Crystal & Symmetry & Case & Theory & Result & observed \\
\hline
triclinic Al36IrB11N48 & P1, No. 1 & - & r²SCAN & net magnetic moment 0.0 μB per atom & - \\
F-43m SiGe(110) on R-3m KNdTe2(10-14) & - & - & r2SCAN+rVV10 & work of separation 0.663 J/m²; shortest distance across 2.64 Å; interface dipole 0.923 eV & - \\
Ta2Ni3Pd4 & C2/m & - & r²SCAN & electrons per atom (filled shells, Ta 5d) 3.9; band centre from the Fermi level (filled shells, Ta 5d) -3.05 eV; electrons per atom (filled shells, Ni 3d) 8.8; band centre from the Fermi level (filled shells, Ni 3d) -1.64 eV; electrons per atom (filled shells, Pd 4d) 9.2; band centre from the Fermi level (filled shells, Pd 4d) -3.69 eV & - \\
tetragonal AlAs & P42/mnm, No. 136 & - & r²SCAN & mean electron effective mass 0.31 electron masses & AlAs (zinc blende, F-43m): electron mass = 0.71 m_e (density-of-states) \\
trigonal Hf2NiAu3Al2 & P3m1, No. 156 & - & r²SCAN & mean Bader basin volume (Hf) 13.9 Å³; mean Bader basin volume (Ni) 16.9 Å³; mean Bader basin volume (Au) 25.2 Å³; mean Bader basin volume (Al) 8.6 Å³ & - \\
hexagonal La3Cu2In3 & P-62m, No. 189 & - & r²SCAN & volume 26 Å³ per atom & - \\
orthorhombic Pt5Zn2Al & Pbam, No. 55 & - & r²SCAN & colour CIELAB (L*) 85; colour CIELAB (a*) 0.00; colour CIELAB (b*) 5; colour CIELAB (C*) 5 & - \\
Ba3GaS4Cl & Pnma & - & r2SCAN+rVV10 & mean phonon frequency (Ba) 83 cm-1; mean phonon frequency (Ga) 198 cm-1; mean phonon frequency (S) 211 cm-1; mean phonon frequency (Cl) 127 cm-1 & - \\
orthorhombic Au7Cu2In2 & Immm, No. 71 & +3% biaxial strain in the (001) plane & GGA-PBEsol & calculated band gap 0.0 eV & - \\
cubic K2LiGaF6 & Fm-3m, No. 225 & interstitial F & r2SCAN with HSE06 band edges & transition level above valence band (+1/0) 1.48 eV; transition level below conduction band (+1/0) 7.55 eV; transition level above valence band (0/-1) 3.58 eV; transition level below conduction band (0/-1) 5.45 eV & - \\
monoclinic Hf3Si3N8 & C2, No. 5 & neutral vacant N site (site 4 of 4), 28-atom cell & LAK & net spin moment of the cell 1 μB; largest spin moment on one atom 0.357 μB & - \\
orthorhombic NbMoRhAl5 & Pmm2, No. 25 & - & GGA-PBEsol & lowest optical phonon at the zone centre (negative if imaginary) 131.2 cm⁻¹; electron-phonon coupling constant λ 0.748; electrons' mean free path at 300 K 2.562 nm & - \\
monoclinic BaCuCrTe3 & P21/m, No. 11 & - & r2SCAN+rVV10 & elastic constant (C44) 26.8 GPa; elastic constant (C55) 18.2 GPa; elastic constant (C66) 38.9 GPa; elastic constant (C15) -5.3 GPa; elastic constant (C25) -2.5 GPa; elastic constant (C35) 8.2 GPa & - \\
cubic Mg6ZrS8 & Fm-3m, No. 225 & electron transport & HSE06 + SOC & highest power factor over relaxation time (300 K) 28 ×10¹⁰ W/(m K² s); highest power factor over relaxation time (600 K) 51 ×10¹⁰ W/(m K² s); highest power factor over relaxation time (900 K) 66 ×10¹⁰ W/(m K² s) & - \\
monoclinic Ba2Zn3Al & Cm, No. 8 & - & r²SCAN & states at the Fermi level 0.69 per eV per atom & - \\
triclinic C28H26N4O8 & P-1, No. 2 & - & r2SCAN+rVV10 & mean electron effective mass 14.00 electron masses & - \\